{"compound": "Mn₂Zr₂CSi₂", "space_group": "I4/mmm, no. 139", "method": "PET-OMat-S (machine-learned potential)", "formation energy [eV per atom]": -0.65}
{"compound": "Gd2S3-type scandia", "space_group": "Pnma, no. 62", "method": "DFT-r2SCAN", "distance to the next valence band [eV]": 0.00}
{"compound": "C₅H₈O₃", "space_group": "C2/c, no. 15", "method": "r2SCAN+rVV10", "energy above hull [meV/atom]": 152, "cohesive energy [eV/atom]": 4.60, "density [g/cm³]": 1.48}
{"compound": "NaBaAgH₄", "space_group": "P3m1, no. 156", "method": "DFT-r2SCAN", "energy above hull [meV/atom]": 36, "cohesive energy [eV/atom]": 2.51, "density [g/cm³]": 4.16}
{"compound": "Cu₂MgO₄", "space_group": "I4₁/a, no. 88", "system": "missing oxygen atom (v_O)", "method": "r2SCAN with HSE06 band edges", "remark": "further charges may be stable", "transition level above valence band (+2/+1) [eV]": 0.81, "transition level below conduction band (+2/+1) [eV]": 1.31, "transition level above valence band (+1/0) [eV]": 1.35, "transition level below conduction band (+1/0) [eV]": 0.77}
{"compound": "La₂AgSi₂(010) surface", "space_group": "C2/m, no. 12", "system": "top layer La₂AgSi₂, then La₂AgSi₂", "method": "DFT-r2SCAN", "work function [eV]": 3.37}
{"compound": "MgIr₂Ga₂", "space_group": "P4/mbm, no. 127", "system": "under an applied pressure of 1.5 GPa", "method": "WC", "calculated band gap [eV]": 0.00}
{"compound": "Ca₄N₂S", "space_group": "Cmcm, no. 63", "system": "positive charge carriers (holes)", "method": "HSE06 + SOC", "Seebeck coefficient at 900 K (doping 1e+18 per cm³) [μV/K]": 742, "Seebeck coefficient at 900 K (doping 1e+19 per cm³) [μV/K]": 544, "Seebeck coefficient at 900 K (doping 1e+20 per cm³) [μV/K]": 347, "Seebeck coefficient at 900 K (doping 1e+21 per cm³) [μV/K]": 160}